At the rev-vdW-DF2 level, W3S2Te4 (P-6m2, No. 187) shows a unit cell volume of 212.3 Å³, a number of formula units Z of 1 and a volume per atom of 23.59 Å³.

At the r²SCAN+rVV10 level, Zn11(CN2)10(OH)F (Imm2, No. 44) shows a unit cell volume of 1124 Å³ and a number of formula units Z of 2.

At the vdW-DF level, HfZrNi4 (F-43m, No. 216) shows a cell volume V of 348.1 Å³ and a number of formula units Z of 4.

At the PBEsol level, inverse perovskite La3InN shows a unit-cell volume of 129.9 Å³ and a number of formula units Z of 1.